Task: estimate the DFT-HSE06 result for the Vac_O-Y_Hf associate in HfO2 (hafnium dioxide) [Pca21, #29].
Answer: metastable (-/2-) level relative to the valence band maximum 5.57 eV, metastable (-/2-) level's depth below the conduction band minimum 0.52 eV, metastable (2-/3-) level relative to the valence band maximum 5.38 eV and metastable (2-/3-) level's depth below the conduction band minimum 0.70 eV

Q: What does DFT-r2SCAN give for the Ti_Ga-C_O associate in β-gallia (remark: the host may rearrange around C_O–Ti_Ga(+5); C_O–Ti_Ga(+5) may not be converged)?
A: The metastable (5+/4+) level relative to the valence band maximum is 0.93 eV.

Q: What does DFT-HSE06 give for the P_Ge defect in α-quartz germanium oxide (remark: the host may rearrange around P_Ge(-1))?
A: The metastable (0/-) level relative to the valence band maximum is 4.22 eV and the metastable (0/-) level's depth below the conduction band minimum is 1.24 eV.

Task: estimate the DFT-r2SCAN result for the Vac_Zn-Vac_Zn associate in InGaZnO4 (indium gallium zinc oxide) [P2/m, #10] (long-range-ordered alloy) (remark: v_Zn–v_Zn can rearrange into a lower defect).
Answer: metastable (-/2-) level relative to the valence band maximum 1.15 eV and metastable (2-/3-) level relative to the valence band maximum 0.79 eV

Task: estimate the PBE0 result for the C_O defect in hexagonal lanthanum(III) oxide [P-3m1, #164] (remark: the host may rearrange around C_O(+4)).
Answer: metastable (4+/3+) level relative to the valence band maximum 3.59 eV

Task: estimate the DFT-HSE06 result for the Vac_Zn-Al_Zn associate in zinc-blende ZnS (remark: the host may rearrange around Al_Zn–v_Zn(+1)).
Answer: metastable (+/0) level relative to the valence band maximum 0.67 eV and metastable (+/0) level's depth below the conduction band minimum 2.70 eV